Q: What does HSE06+D3(BJ) give for 2H-NbSe2 in P63/mmc?
A: The calculated VBM–CBM gap is 0.00 eV.
Experimentally, NbSe2 (P63/mmc) has a band gap of 0 eV (a metal, no gap).

Q: What does DFT-r2SCAN give for SrMgSn<sub>2</sub>O<sub>6</sub> in P4<sub>2</sub>/nmc?
A: The calculated VBM–CBM gap is 2.81 eV.

Task: estimate the DFT-HSE06 result for ordered ZnS<sub>0.125</sub>Se<sub>0.875</sub> in P3m1.
Answer: calculated VBM–CBM gap 2.43 eV

Task: estimate the G0W0 with spin-orbit coupling result for In<sub>2</sub>Ga<sub>7</sub>AlAs<sub>10</sub> in P1.
Answer: calculated VBM–CBM gap 1.32 eV

Q: What does DFT-r2SCAN give for FeNi<sub>4</sub>Pd in C2/m?
A: The calculated VBM–CBM gap is 0.00 eV.

Q: What does DFT-HSE06 give for C<sub>9</sub>H<sub>11</sub>FN<sub>6</sub>O<sub>2</sub> in P-1?
A: The calculated VBM–CBM gap is 4.23 eV.

Q: What does DFT-HSE06 give for K2CeInBr8 in P2/m?
A: The calculated VBM–CBM gap is 3.43 eV.

Task: estimate the r2SCAN+rVV10 result for Cs<sub>3</sub>Er<sub>2</sub>NpS<sub>6</sub> in C2/m (remark: 4f levels left out).
Answer: calculated VBM–CBM gap 0.93 eV

Q: What does an optimally tuned hybrid with spin-orbit coupling give for ScGaO3 in Pna21?
A: The calculated VBM–CBM gap is 6.21 eV.

Q: What does evGW0@r2SCAN give for IrSF in P3m1 (at 2 GPa)?
A: The calculated VBM–CBM gap is 2.50 eV.

Q: What does DFT-r2SCAN give for Cu<sub>6</sub>NbO<sub>8</sub> in I422?
A: The calculated VBM–CBM gap is 0.00 eV.

Q: What does GW (G0W0@r2SCAN) give for InGaSnO5 in P2/m?
A: The calculated VBM–CBM gap is 3.81 eV.